First-principles data

* GaGeO3 (space group P-31m, no. 162), (10-11)-oriented surface, O-terminated, with Ga beneath, from the bulk band edges: r2SCAN meta-GGA surface electron affinity 3.82 eV
* Na3YBr6 (space group P21/c, no. 14), (10-1)-oriented surface, Br-terminated, with Br, Br and Na beneath, from the bulk band edges: r2SCAN+rVV10 surface electron affinity 2.81 eV
* ordered Cd0.5Zn0.5S (space group Cm, no. 8), (11-3)-oriented surface, CdZnS2-terminated, with CdZnS2 beneath, from the bulk band edges: r2SCAN meta-GGA surface electron affinity 4.38 eV
* Sr2Fe3O3Se2 (space group Pbam, no. 55), (110)-oriented surface, SrSe-terminated, with O beneath, from the bulk band edges: HSE06 hybrid DFT surface electron affinity 0.94 eV